DFT results

[r2SCAN] Pt3CuAs8 [R-3]: density of states at the Fermi level = 0.31 per eV per atom
[SG4] Y3CoAl3Si2 [P-62m]: lowest Γ-point phonon frequency excluding acoustic modes (imaginary reported as negative) = 140.7 cm-1
[r2SCAN] ZrTaPd4 [Cmmm]: (ρλ)_max (worst transport axis) = 21.0 ×10⁻¹⁶ Ω m²
[r2SCAN] Co2VSe4 [C2/m]: μ_0M_s = 0.28 T, spin polarization ratio at the Fermi level = 99 %
[HSE06] Rb2NaTl3Cl6 [C2/m]: calculated bandgap energy = 4.5 eV
[r2SCAN] Ba2Zn3In4Sn [P-4m2]: (ρλ)_max (worst transport axis) = 42.7 ×10⁻¹⁶ Ω m²
[r²SCAN+U] alpha-strontium manganese trioxide [P63/mmc]: E_f = -2.5 eV per atom
[r²SCAN+U] Sr4NiRe2O12 [R-3m]: electric field gradient Vzz at Ni = -0.109 ×10²¹ V/m², asymmetry parameter of the electric field gradient at Ni = 0.00, absolute value of eQV_zz/h at the nickel nucleus = 0.429 MHz, highest Ni NQR frequency = 0.214 MHz, electric field gradient Vzz at Re = 3.79 ×10²¹ V/m², asymmetry parameter of the electric field gradient at Re = 0.00